[r2SCAN+rVV10] P-6m2 ZrTe(10-11) on P63mc ZnO(11-20) (remark: this method failed a lab check: work of separation): work of separation W_sep = 2.08 J/m^2
[r²SCAN] YPd₃Pt₂ [R-3m, #166]: plasma energy ħω_p = 4.06 eV, root mean square (RMS) electron velocity on the Fermi surface = 4.14 ×10⁵ m/s, electrical resistivity times electron MFP = 14.3 ×10⁻¹⁶ Ω m², lowest plasma frequency ωp = 2.85 eV, max. plasma freq. = 4.55 eV, product of bulk resistivity and mean free path (ρ0λ) along the optimal axis = 11.7 ×10⁻¹⁶ Ω m²
[PBEsol] Ba₂CoOsO₆ [Fm-3m, #225] (remark: not the ground state): polycrystalline P-wave velocity = 5.308 km s⁻¹, polycrystalline transverse sound velocity = 2.680 km s⁻¹, Debye temperature ΘD from the average sound velocity = 384.2 K
[r2SCAN+rVV10] La₄AuPTe₂ [P2/m, #10]: CIE 1976 lightness = 55, CIE 1976 a* coordinate = 0.00, CIELAB b* = -6, C* value in CIELAB color space = 6
[B3PW91] B₄BiAsSb₂ [Amm2, #38], +1.6% (001) biaxial strain, out-of-plane dimension fixed: calculated min. direct gap = 1.495 eV, median photon energy hν for optical transitions = 5.716 eV
[r2SCAN+rVV10] R-3m PtCoO2(01-12) on Fddd Sc2Se3(001): shortest nearest-neighbor distance across the interface = 2.03 Å, dipole potential step across the interface = 0.13 eV
[r²SCAN] Ba4Zn [Pm-3m]: total magnetic moment per atom = 0.10 μ_B/atom
[r2SCAN-L] NaCl-type MgTe: calculated bandgap energy = 0.87 eV; vs experiment: MgTe (phase not stated): band gap = 3.49 eV
[r²SCAN] Cr₂B [I4/mcm, #140], (101) face, spin-paired calculation: surface formation energy = 3.67 J/m^2
[r²SCAN] LiScSe₂ [R-3m, #166]: vibrational contribution to the free energy at 50 K = 31 meV per atom, vibrational contribution to the free energy at 100 K = 28 meV per atom, vibrational contribution to the free energy at 200 K = 10 meV per atom, vibrational contribution to the free energy at 298 K = -19 meV per atom, vibrational contribution to the free energy at 600 K = -151 meV per atom, vibrational contribution to the free energy at 1000 K = -385 meV per atom
[r²SCAN] CaTiO₃ [R-3, #148]: density ρ = 3.73 g/cm^3, E_coh = 6.46 eV per atom; vs experiment: CaTiO3 (orthorhombic phase II, Pnma): density = 4.1 g/cm³ (298 K)
[HSE06 + spin-orbit coupling] CdAlSbSe [R3m, #160]: Sa (undoped, 600 K) = -125 μV K⁻¹, Sa (undoped, 900 K) = -114 μV K⁻¹, Seebeck coefficient along c at zero doping and T = 600 K = -918 μV K⁻¹, Seebeck coefficient along c at zero doping and T = 900 K = -654 μV K⁻¹
[r2SCAN with HSE06 band edges] α-Li₃AlF₆, substitutional Mg on the Al site (MgAl), growth conditions most conducive to defect formation (remark: further charges may be stable): formation energy in the 0 charge state with the Fermi level at the valence band maximum = 0.65 eV, formation energy in the -1 charge state with the Fermi level at the valence band maximum = 3.97 eV
[r²SCAN] Ni₂GeS₃ [Cc, #9]: ρλ along the worst axis = 39.3 ×10⁻¹⁶ Ω m²
[r²SCAN] La₂Ag₁₂Al₅ [R-3m, #166]: formation energy per atom = -0.21 eV per atom
[r2SCAN+U] LiCrTiO₄ [Imma, #74]: V/N = 10.3 Å³ per atom
[r²SCAN] BaAu₃Cd₂ [Pnma, #62], (011) face: E_vac − EF = 3.00 eV
[r²SCAN] CmFeAsO [P4/nmm, #129]: closest curium–oxygen separation = 2.31 Å, minimum iron–arsenic bond distance d_min = 2.43 Å
[PBEsol] Be₂Al₃As₃Te₂ [Imm2, #44]: shear elastic modulus = 39 GPa, E = 98 GPa
[r2SCAN+rVV10 with HSE06 band edges] hexagonal MoTe₂, Te self-interstitial (Teᵢ), growth conditions most conducive to defect formation (remark: further charges may be stable): formation energy in the 0 charge state with the Fermi level at the valence band maximum = 4.03 eV, formation energy in the -1 charge state with the Fermi level at the valence band maximum = 5.37 eV, formation energy in the -2 charge state with the Fermi level at the valence band maximum = 6.46 eV
[r²SCAN] Cu₄SnAs₁₀ [R3m, #160]: frequency of the lowest Γ-point optical mode (negative values denote imaginary frequencies) = 36.43 cm-1
[r2SCAN+rVV10 shifted to the HSE06 gap] CsKZn2Cl6 [C2/c]: RI at 589 nm (along c) = 1.63, refractive index along a* (λ = 589 nm) = 1.65, index of refraction for b-polarized light (589 nm) = 1.65
[r2SCAN+rVV10] RbAgPbCl4 [P21/m]: calculated bandgap energy = 3.43 eV
[r2SCAN+rVV10] amorphous Zn46Sn23Ge17W14 oxide (remark: a learned potential made the glass): harmonic specific heat at 100 K = 0.188 J/g·K, harmonic specific heat at 150 K = 0.270 J/g·K, harmonic specific heat at 200 K = 0.331 J/g·K, harmonic specific heat at 250 K = 0.377 J/g·K, harmonic specific heat at 300 K = 0.412 J/g·K, harmonic specific heat at 400 K = 0.458 J/g·K